First-principles data

We ran r2SCAN on InNbS2 in P-6m2 and found that its mean interband ε″ (800–2500 nm) is 18.